| compound | system | functional | binding energy (positive if they attract) (Y_Hf(-1) + v_O(+2) → Y_Hf–v_O(+1)) [eV] | binding energy (positive if they attract) (Y_Hf(-1) + v_O(+1) → Y_Hf–v_O(0)) [eV] | binding energy (positive if they attract) (Y_Hf(-1) + v_O(0) → Y_Hf–v_O(-1)) [eV] | binding energy (positive if they attract) (Y_Hf(-1) + v_O(-1) → Y_Hf–v_O(-2)) [eV] |
|---|---|---|---|---|---|---|
| monoclinic hafnia | pair made of an yttrium dopant on a hafnium site and an oxygen vacancy | r2SCAN | 0.76 | 0.54 | 0.06 | -0.19 |